Q: What does r2SCAN+rVV10 on a learned potential's paths give for Se diffusing interstitially in Bi8Se9 (space group No. 166) (path: the easiest)?
A: The E_mig is 0.47 eV.

Task: estimate the r2SCAN meta-GGA result for Ni migration by the vacancy mechanism in TiSi2 (space group Fddd) (C54, on Ti's site, paired with a vacancy of Ti).
Answer: E_mig along [1 1 0] 3.85 eV, energy of the highest saddle point for an impurity jump 3.62 eV, diffusion barrier in the (0 0 1) plane (upper limit) 4.05 eV and upper limit on E_mig for 3D diffusion 4.10 eV

Task: estimate the r2SCAN meta-GGA result for Fe migration by the interstitial mechanism in GaN (wurtzite, charge +2, unpaired electrons: 4) (remark: this method missed its lab check).
Answer: hopping barrier within the (0 0 1) plane 0.98 eV

Task: estimate the r2SCAN on a learned potential's paths result for Sn vacancy migration in BaSn5 (space group No. 191) (path: the easiest).
Answer: E_mig 0.43 eV

Q: What does RPA+ on HSE06's orbitals give for Al migration by the interstitial mechanism in C (diamond-cubic, charge +1)?
A: The migration energy barrier for 3D percolation is 0.52 eV.

Q: What does r2SCAN meta-GGA give for Mn diffusing interstitially in germanium(IV) oxide (space group No. 152) (α-quartz, q = +2, unpaired electrons: 5)?
A: The E_mig along [0 0 1] is 0.13 eV and the upper limit on E_mig for 3D diffusion is 1.60 eV.

Task: estimate the HSE06 hybrid DFT result for Ti migration by the interstitial mechanism in LaAlO3 (space group R-3c) (rhombohedral, charge +2) (remark: At the highest saddle the closed shell isn't the lowest electronic state; If the spin changes on the way, to 2 unpaired electrons, the barrier in r2SCAN could be as low as 0.64 eV; If the spin changes on the way, to 2 unpaired electrons, the barrier in HSE06 could be as low as 0.59 eV).
Answer: E_mig along [1 2 -1] 1.14 eV

Q: What does RPA+ on HSE06's orbitals give for Cl migration by the interstitial mechanism in GaAs (zinc-blende, charge +1) (remark: not checked against measurements)?
A: The migration energy barrier for 3D percolation is 1.17 eV.

Task: estimate the r2SCAN meta-GGA result for Cl migration by the interstitial mechanism in GaP (zinc-blende, charge -1) (remark: not checked against measurements).
Answer: migration energy barrier for 3D percolation 0.64 eV

Task: estimate the RPA+ on HSE06's orbitals result for diffusion of O-site F via O vacancies in zinc monoxide (wurtzite, q = +1) (remark: this method missed its lab check).
Answer: hopping barrier within the (0 0 1) plane 2.66 eV